Computed values

Within r2SCAN+SOC, Ga1 Ir1 Rh1 Sc1 (space group I-4m2, No. 119) is found to have a unit cell volume (Z = 2) of 119.2 Å³ and a volume per atom of 14.90 Å³.

Within PBEsol, tetragonal CsAuBr3 perovskite (space group I4/mmm) is found to have a unit cell volume of 659.2 Å³ and a number of atoms in the cell of 20.

Al2 Sc1 Zr5 (space group I4/mmm, No. 139) was studied in r2SCAN, where its unit cell volume (16 atoms) equals 335.7 Å³ and its volume per atom equals 20.98 Å³.

Within HSE06, Ir1 Ni1 Ru4 (space group P3m1, No. 156) is found to have a unit cell volume (6 atoms) of 77.88 Å³ and a volume per atom of 12.98 Å³.

Within LDA, La4 O9 Y2 (space group C2/m, No. 12) is found to have a unit cell volume of 446.2 Å³ and a number of atoms in the cell of 30.

Within MACE-MPA-0 (machine-learned potential), GdB5C (space group P4mm) is found to have a unit cell volume (7 atoms) of 66.70 Å³.

Ge1 Hf2 O8 Sn1 (space group P2, No. 3) was studied in r2SCAN, where its unit cell volume equals 135.1 Å³, its number of formula units Z equals 1 and its volume per atom equals 11.26 Å³.

Ba1 Cs1 Mn1 O4 (space group Pnma, No. 62) was studied in r2SCAN+U, where its unit cell volume (Z = 4) equals 506.8 Å³ and its volume per atom equals 18.10 Å³.